## Al1 Cu1 Ga2 Ir2 Ti3 in Amm2
r²SCAN results
volume of the unit cell: 265.5 Å³
number of atoms in the cell: 18
volume per atom: 14.75 Å³

## thortveitite-type In2Ge2O7 in C2/m
PET-OMat-S (machine-learned potential) results
volume of the unit cell: 296.7 Å³
number of atoms in the cell: 22

## Nb5 Ru6 V1 in Immm
r²SCAN results
volume of the unit cell: 368.2 Å³
number of formula units Z: 2

## CaZn2 in Imma
r²SCAN results
volume of the unit cell: 247.3 Å³
number of formula units Z: 4